DFT-r2SCAN run on FePrO4 (#14) (remark: 4f moments left out) finished: magnetic moment = 0.00 μB per formula unit
DFT-PBEsol run on Ga4Co3Mn (#123) finished: magnetic moment = 2.44 μB per formula unit
DFT-r2SCAN run on Fe2YCP (#63) finished: magnetic moment = 0.00 μB per formula unit
LDA (VWN) run on Pd2Co5 (#12) (remark: another spin order may be lower) finished: magnetic moment = 8.96 μB per formula unit
DFT-r2SCAN run on Hf3NpBa4O12 (#229) finished: magnetic moment = 0.00 μB per formula unit
DFT-r2SCAN run on RuZrBa2O6 (#123) (remark: another spin order may be lower) finished: magnetic moment = 2.16 μB per formula unit
r2SCAN+U run on Mo2MgO4 (#8) finished: magnetic moment = 0.00 μB per formula unit
DFT-r2SCAN run on Fe5B2 (#65) finished: magnetic moment = 12.20 μB per formula unit